First-principles data

tin tantalum selenide Sn2TaSe2 in P63/mmc, #194 / rev-vdW-DF2 / magnetic moment 0.00 μB per formula unit
marcasite-type FeSe2 in Pnnm / revPBE / magnetic moment 0.00 μB per formula unit
cobalt oxide CoO in P63/mmc, #194 / GGA-PBE / net magnetic moment 0.00 μB per formula unit
Fe-Pt-Ni-Pd compound Fe8Pt4NiPd in Amm2, #38 / r²SCAN (remark: another spin order may be lower) / total magnetic moment per formula unit 24.39 μB
BaYb2NiO5 in Immm / HSE / net magnetic moment 0.00 μB/formula unit
thallium mercury tin telluride Tl2HgSnTe4 in I-42m, #121 / r2SCAN+rVV10 / magnetic moment 0.00 μB per formula unit
BaLaFe3O7 in P21 / r2SCAN+U / magnetic moment per formula unit 0.00 μB
HfGeTe in P4/nmm, #129 / r2SCAN+rVV10 / net moment 0.00 μB/formula unit
MnHoPS in Cmc21, #36 / r2SCAN+rVV10 (remark: 4f moments left out) / net magnetic moment 0.00 μB per formula unit
Co-Pt-Cu compound CoPt4Cu3 in I4/mmm, #139 / BLYP / total spin moment per formula unit 0.00 μB
Ag2Cu2O3 in I41/amd / GGA-PBEsol (remark: doubtful) / magnetic moment 0.31 μB per formula unit
W2NiLa2Sr2O12 in R-3m, #166 / GGA-PBEsol (remark: another spin order may be lower) / total spin moment 2.00 μB per formula unit
W-Ru-Co compound WRuCo6 in P-6m2, #187 / GGA-PBE (remark: another spin order may be lower) / magnetic moment 4.19 μB/formula unit
scandium tungsten silicide ScWSi in Pnma, #62 / r2SCAN+rVV10 / magnetic moment per formula unit 0.00 μB
Fe-Pd-Zn-Hg compound Fe2Pd12ZnHg in I4/mmm, #139 / GGA-PBEsol (remark: another spin order may be lower) / net moment per formula unit 8.39 μB
Ca4In2Mn2O11 in P4/mmm / GGA-PBEsol (remark: not the ground state) / net moment 6.00 μB/formula unit
CuSe4S2Br2 in P-1, #2 / r2SCAN+rVV10 / magnetic moment 0.00 μB per formula unit
silver mercury aluminum sulfide AgHg2AlS4 in I-42m, #121 / r²SCAN / net moment per formula unit 0.00 μB
tau-AlNi20B14 / r²SCAN / magnetic moment 0.00 μB per formula unit
TaN in P-62m / r²SCAN / total magnetic moment 0.00 μB per formula unit
zirconium cobalt boride ZrCo12B6 in R-3m, #166 / r²SCAN / magnetic moment 9.30 μB/formula unit
La2MnAs2Te in Pmmn / r²SCAN / magnetic moment per formula unit 0.00 μB
iron silicide Fe5Si in C2/m, #12 / N12 / net magnetic moment 9.45 μB/formula unit
FeSN in Pmn21, #31 / MS1 (remark: another spin order may be lower) / net magnetic moment 0.84 μB per formula unit
molybdenum nickel germanide Mo2Ni6Ge3 in Pmmn, #59 / GGA-PBE / total magnetic moment 0.00 μB per formula unit
V2Fe3Si in P63/mmc / r²SCAN (remark: other calculations of this phase find no net moment) / total spin moment 5.93 μB/formula unit
mu-Nb6Co7 in R-3m / r²SCAN (remark: the magnetic order is undecided) / total spin moment 0.00 μB/formula unit
Ta-Co-Ga compound TaCo2Ga in Fm-3m, #225 / v2-sregTM / magnetic moment 2.0 μB per formula unit
HgAg2SiS4 in I-42m, #121 / r2SCAN+rVV10 / total magnetic moment per formula unit 0.00 μB
sodium tin tantalum sulfide NaSnTa2S4 in P3m1, #156 / r²SCAN / magnetic moment per formula unit 0.00 μB
lithium cadmium chloride Li2CdCl4 in Cm, #8 / r2SCAN+rVV10 / net magnetic moment 0.00 μB per formula unit
La2Ir3Pt in R-3m / r²SCAN / magnetic moment 0.00 μB per formula unit